compound	symmetry	functional	calculated band gap Eg [eV]
Ag2CuO4	#14	HSE	1.79
AcB3Ca4O10	#8	HSE	5.81
Ni9O10	#2	r2SCAN+U	0.57
Bi2Cl7Se2	#85	HSE	2.17